DFT results

VMo2B4 (space group Immm); DFT (r2SCAN); stiffness matrix element C11: 616 GPa; stiffness matrix element C12: 139 GPa; stiffness matrix element C13: 189 GPa; stiffness matrix element C22: 522 GPa; stiffness matrix element C23: 211 GPa; stiffness matrix element C33: 565 GPa
NbMo3 (space group Cmcm); DFT (PBEsol); cell volume per atom: 16 Å³/atom
Cs3H2Br (space group P-3m1); r2SCAN+rVV10; per-atom electron population of the occupied Cs(5p) states: 6.0; occupied Cs 5p band center relative to the valence band maximum: -8.16 eV; per-atom electron population of the occupied H(1s) states: 1.6; occupied H 1s band center relative to the valence band maximum: -0.34 eV; per-atom electron population of the occupied Br(4p) states: 5.8; occupied Br 4p band center relative to the valence band maximum: -2.14 eV
O0.6667Ti0.3333 glass, Ru incorporated on the Ti site (Ru_Ti), mean of the individual site values; hybrid DFT (HSE06) (remark: this method failed its lab check; a learned potential made the glass); (+2/+1) defect level above the top of the valence band: 1.26 eV; (+2/+1) defect level below the bottom of the conduction band: 2.98 eV; (+1/0) defect level above the top of the valence band: 2.05 eV; (+1/0) defect level below the bottom of the conduction band: 2.19 eV; (0/-1) defect level above the top of the valence band: 2.75 eV; (0/-1) defect level below the bottom of the conduction band: 1.49 eV
KAgZnSiO4 (space group Pc), B on Si's site; derived from HSE06, and from the study of a defect (r2SCAN, against HSE06's band edges, with one trapped carrier's self-interaction removed); depth of the dopant acceptor level from the nearest band edge: 1.57 eV
Sc2Ta3Ge4 (space group P21/c); DFT (r2SCAN); Ge–Ge nearest-neighbor distance: 2.57 angstrom; distance between the nearest tantalum and germanium atoms: 2.58 angstrom; distance between the nearest scandium and germanium atoms: 2.74 angstrom
CdGe6Te7 (space group R3m); r2SCAN+rVV10; bulk modulus B_0: 40 GPa
SnGa3Ag2 (space group Cmcm); DFT (r2SCAN); real relative permittivity (n² − k²) at 633 nm: -30; imaginary part of the dielectric constant at a wavelength of 633 nm: 27
SnCdPb2Te4 (space group Cccm), uniaxial strain ∥ [100]: +1.6%, transverse dimensions constant; hybrid DFT (HSE06); density of states within about 0.4 eV of the Fermi energy: 0.041 states/eV per atom
HgZn2Te3 (space group Cc); r2SCAN+rVV10; ρ: 6.57 g/cm³; formation energy with respect to competing phases: 4 meV per atom; E_coh per atom: 2.34 eV per atom
AuSrAs (space group P-6m2); hybrid DFT (HSE06); density of states within about 0.2 eV of the Fermi energy: 0.145 states/eV per atom; Hill shear modulus: 32.48 GPa; polycrystalline Young's modulus (Hill): 82.66 GPa; elastic stiffness constant C11: 137.3 GPa; elastic stiffness constant C12: 60.37 GPa; elastic stiffness constant C13: 21.90 GPa
AgCuCaSi2 (space group I-4m2); DFT (r2SCAN); ⟨V_Bader⟩(Ca): 13.4 Å^3; ⟨V_Bader⟩(Cu): 15.4 Å^3; ⟨V_Bader⟩(Ag): 20.0 Å^3; ⟨V_Bader⟩(Si): 19.6 Å^3
ReRb2Br6 (space group Fm-3m); PBE0 (remark: not the ground state); calculated largest E_g near the Fermi energy: 3.430 eV; calculated occupied-unoccupied gap: 3.430 eV; largest local spin magnetic moment μ_spin: 2.285 Bohr magnetons
PdBa2F6 (space group I4/mmm); DFT (LDA) (remark: doubtful: a missing or small moment may come from starting with too little spin, or none); density of states within about 0.2 eV of the Fermi energy: 0.158 states/eV per atom
ScCe3Rb4Se8 (space group R-3m); r2SCAN+rVV10; ⟨V_Bader⟩(Rb): 28.7 Å^3; ⟨V_Bader⟩(Ce): 21.4 Å^3; ⟨V_Bader⟩(Sc): 11.6 Å^3; ⟨V_Bader⟩(Se): 39.2 Å^3
(LaxBi1−x)2Sn2O7 (x = 0.65) (space group Fd-3m), disordered solid solution; hybrid DFT (HSE06) (remark: The cell didn't keep the structure that is given, since the atoms of one kind of site moved 0.21 Å together, so its values are those of a distorted form); calculated band-gap energy (incl. SOC): 4.20 eV